VZn2CdGa3 (#12) by PET-MAD-S 1.6 (machine-learned potential) → volume of the conventional unit cell 234.0 Å³, number of atoms in the cell 14, volume per atom 16.71 Å³
Nb3VTe8 (#166) by r2SCAN+rVV10 → volume of the unit cell (hexagonal axes) 992.9 Å³, number of formula units Z 3, volume per atom 27.58 Å³